First-principles data

When KCa2InBr6 [R3] is calculated with r²SCAN, the unit cell volume (hexagonal axes, Z = 3) is 1049 Å³.
We ran GGA-PBEsol on NbSnS2 [P-6m2, No. 187] and found that its unit cell volume is 81.72 Å³ and its number of atoms in the cell is 4.
When SnCu4Sc [F-43m, No. 216] is calculated with r²SCAN, the cell volume V (24 atoms) is 349.0 Å³.
When SnAg5Mg4 [P4/mmm, No. 123] is calculated with r²SCAN, the unit cell volume is 187.1 Å³, the number of atoms in the cell is 10 and the volume per atom is 18.71 Å³.
We ran PET-MAD-S 1.6 (machine-learned potential) on PdIrGe [P4/nmm, No. 129] and found that its conventional cell volume is 94.27 Å³ and its number of formula units Z is 2.
When AuGeP [P3m1] is calculated with GGA-PBEsol, the unit-cell volume is 51.62 Å³ and the number of formula units Z is 1.
When Ruddlesden-Popper ZrBa2O4 is calculated with GGA-PBE, the cell volume (14 atoms) is 241.6 Å³.
When PtPdMg2Sr2Si4 [C222, No. 21] is calculated with TM, the volume of the unit cell is 382.1 Å³, the number of formula units Z is 2 and the volume per atom is 19.11 Å³.
We ran optB88-vdW on ordered Ta1.5Nb0.5W [Cmm2, No. 35] and found that its volume of the unit cell (12 atoms) is 208.6 Å³.
When C54 titanium disilicide is calculated with GGA-PBEsol, the conventional cell volume is 330.8 Å³ and the number of atoms in the cell is 24.
When MoNb2TiN4 [P-6m2, No. 187] is calculated with LDA, the volume of the conventional unit cell (Z = 1) is 79.92 Å³ and the volume per atom is 9.990 Å³.
We ran r²SCAN on MoFe2B4 [Immm] and found that its volume of the unit cell (Z = 2) is 117.2 Å³.
We ran r²SCAN on Co3Rb2S4 [Ibam, No. 72] and found that its unit-cell volume is 820.4 Å³ and its number of atoms in the cell is 36.
We ran PET-OMat-S (machine-learned potential) on Ni3RuY2 [R-3m, No. 166] and found that its volume of the conventional unit cell (hexagonal axes) is 286.4 Å³, its number of atoms in the cell is 18 and its volume per atom is 15.91 Å³.
When Zn2Hg2SeTe3 [Pm] is calculated with LDA, the cell volume V (8 atoms) is 232.6 Å³.
We ran PET-OMat-S (machine-learned potential) on CuIr2Zr2 [C2/c, No. 15] and found that its conventional cell volume (20 atoms) is 347.4 Å³.